Computed values

r²SCAN run on C1 Ca3 Se1 (R3c) finished: unit cell volume (hexagonal axes, 30 atoms) = 732.9 Å³, volume per atom = 24.43 Å³